Computed values

Li2CN2 (space group I4/mmm), +2% uniaxial strain along [001], other dimensions held by r²SCAN => electron band mass 0.70 m_0
indium gallium aluminum oxide In2GaAlO6 (space group R3), uniaxial [0001] strain of +3% by GGA-PBE => electron band mass 0.21 m_0
B2PSb (space group P-4m2), pressure: 4 GPa by LDA => electron band mass 0.31 m_0
MgPb2Se2Te (space group P-3m1), +2.4% uniaxial deformation along [0001], cell otherwise fixed by LDA => electron band mass 0.21 m_0
Ba2H2BrF (space group P3m1) by r2SCAN+rVV10 => electron band mass 1.00 m_0
ordered CaSe0.5S0.5 (space group P4/mmm) by rSCAN => electron band mass 0.40 m_0
lead cadmium selenide Pb3CdSe4 (space group R-3m) by GGA-PBE => electron band mass 0.13 m_0
strontium lead selenide Sr2PbSe3 (space group P-3m1) by r2SCAN+rVV10 => electron band mass 0.31 m_0
half-Heusler SnCoV by LDA => electron band mass 0.38 m_0
GaBP2 (space group P3m1) by LDA (remark: doubtful: the gap is so narrow that the bands may be inverted) => electron band mass 0.32 m_0
ceria (CeO2) (space group Fm-3m), under biaxial strain of +0.75% in the (001) plane by LDA (remark: doubtful) => electron band mass 3.42 m_0
cubic perovskite ZnRbF3 (space group Pm-3m), lattice fixed to that of KZnF3 by GGA-PBEsol => electron band mass 0.42 m_0
rocksalt PbSe (space group Fm-3m) by GGA-PBE => electron band mass 0.12 m_0; vs expt.: electron mass 0.3 m_e (density-of-states)
double perovskite WMgBa2O6 by GGA-PBEsol => electron band mass 1.06 m_0
cubic CaF2, under biaxial strain of -3% in the (001) plane by LDA => electron band mass 0.56 m_0
Sn2InBr4Cl (space group I4/mcm) by r²SCAN => electron band mass 0.78 m_0
zinc phosphide ZnP2 (space group I4122) by r2SCAN+rVV10 => electron band mass 0.28 m_0
ordered Li2Te0.75S0.25 (space group Pm-3m) by LDA => electron band mass 0.35 m_0
ordered AlAs0.5Sb0.5 (space group P-4m2) by revPBE => electron band mass 0.15 m_0
NaNCO (space group R3m) by GGA-PBEsol => electron band mass 0.65 m_0
cubic CdTe, under biaxial strain of -1% in the (110) plane by GGA-PBE => electron band mass 0.06 m_0; vs expt.: unstrained CdTe (F-43m): electron mass 0.11 m_e (298 K)
corundum-type In2O3 (space group R-3c) by PW91 => electron band mass 0.15 m_0; vs expt.: In2O3 (Ia-3): electron mass 0.3 m_e (crystalline)
rubidium zinc bromide RbZnBr3 (space group P63/mmc) by RPBE => electron band mass 0.35 m_0
lithium fluoride LiF (space group Fm-3m) by GGA-PBE => electron band mass 0.87 m_0